tetragonal AgMn$_2$GaSe$_4$ (I$\bar{4}$2m, no. 121) was studied in AM05 (remark: not the ground state), where its magnetic moment per formula unit equals 10.0 μB.
Within r²SCAN, tetragonal MnPd$_5$In$_4$ (P4/mmm, no. 123) is found to have a magnetic moment of 4.46 μB/formula unit.
Within PBE, rhombohedral Li$_2$FeCo$_3$O$_8$ (R3m, no. 160) (remark: doubtful; another spin order may be lower) is found to have a net magnetisation of 3.00 μB per formula unit.
rhombohedral K$_4$HgAs$_2$ (R$\bar{3}$m, no. 166) was studied in r2SCAN+rVV10, where its net magnetisation equals 0.00 μB per formula unit.
Within PBEsol, orthorhombic SrMnSnSb (Cmcm, no. 63) (remark: another spin order may be lower) is found to have a magnetic moment per formula unit of 2.74 μB.
Within r²SCAN, CaSiO3 (Imma) is found to have a magnetic moment per formula unit of 0.00 μB.
Within r2SCAN+rVV10, cubic TlF (Pm$\bar{3}$m, no. 221) is found to have a total magnetic moment of 0.00 μB per formula unit.
Within r²SCAN, hexagonal Zn$_3$BeAl$_8$O$_{16}$ (P6$_3$mc, no. 186) is found to have a net magnetic moment of 0.00 μB per formula unit.
tetragonal Cs$_2$RbCaCl$_5$ (P4/mmm, no. 123) was studied in r2SCAN+rVV10, where its total magnetic moment per formula unit equals 0.00 μB.
Within r²SCAN, orthorhombic Zr$_2$Cr$_3$Ru (Cmcm, no. 63) is found to have a magnetic moment of 2.31 μB/formula unit.
Within PBE, rhombohedral RhCo (R$\bar{3}$m, no. 166) is found to have a net moment of 0.00 μB/formula unit.
Within PBE, tetragonal Ti$_5$PtBi$_2$ (I4/mcm, no. 140) is found to have a magnetic moment per formula unit of 0.76 μB.
NaAu2P (I41/amd) was studied in r2SCAN+rVV10, where its magnetic moment equals 0.00 μB per formula unit.
Within LDA, Mo3Mn5 (P4/mmm) (remark: another spin order may be lower) is found to have a magnetic moment per formula unit of 4.15 μB.
Within r2SCANh, ZnCdCu2F8 (Cccm) (remark: another spin order may be lower) is found to have a magnetic moment of 2.00 μB/formula unit.
orthorhombic BiInSeS$_2$ (Pnma, no. 62) was studied in HSE06, where its net moment per formula unit equals 0.00 μB.
monoclinic SrHf$_2$CoP$_4$ (C2/m, no. 12) was studied in r²SCAN, where its net magnetic moment equals 0.00 μB per formula unit.
rhombohedral RhCo$_4$ (R$\bar{3}$m, no. 166) was studied in optB88-vdW (remark: another spin order may be lower), where its net magnetisation equals 7.09 μB per formula unit.
cubic RbPtSb (P2$_1$3, no. 198) was studied in r²SCAN, where its magnetic moment per formula unit equals 0.00 μB.
monoclinic Zr$_5$TiN$_6$ (C2/m, no. 12) was studied in r²SCAN, where its net magnetic moment equals 0.00 μB/formula unit.
Within r²SCAN, tetragonal FeCo$_2$CSn (P4/mmm, no. 123) (remark: another spin order may be lower) is found to have a net magnetic moment of 3.24 μB per formula unit.
tetragonal MnNi$_5$Al (P4/mmm, no. 123) was studied in PBEsol (remark: not the ground state), where its magnetic moment equals 0.00 μB per formula unit.
Within r2SCAN+U, orthorhombic CaCo$_2$Sb$_2$O$_8$ (Cmc2$_1$, no. 36) is found to have a magnetic moment of 0.00 μB/formula unit.
PdAu2Cl4 (I4/m) was studied in r2SCAN+rVV10, where its magnetic moment per formula unit equals 0.00 μB.
Within r2SCAN+rVV10, ScSbN (Cmce) is found to have a net moment per formula unit of 0.00 μB.
Ag2Co5Cu (Cmmm) was studied in MS-B86bl (remark: another spin order may be lower), where its magnetic moment equals 8.99 μB per formula unit.
tetragonal Mn$_3$P$_2$ (P4$_2$/mcm, no. 132) was studied in r2SCAN+rVV10, where its magnetic moment equals 0.00 μB/formula unit.
Within PBEsol+SOC, tetragonal Y$_2$MoO$_2$ (I4/mmm, no. 139) (remark: another spin order may be lower) is found to have a net magnetisation of 3.77 μB per formula unit.
Within PBE, MnNiAl2 (P4/mmm) is found to have a total spin moment of 2.00 μB/formula unit.
Within HSE06, monoclinic MgMn$_2$Cl$_6$ (C2/m, no. 12) (remark: not the ground state) is found to have a total magnetic moment of 10.00 μB/formula unit.
nickel(III) phosphate (C2, monoclinic) was studied in r2SCAN+U, where its magnetic moment equals 1.00 μB/formula unit.
Within r²SCAN, tetragonal V$_3$CrNi$_{12}$ (P4/mmm, no. 123) is found to have a net magnetisation of 5.39 μB per formula unit.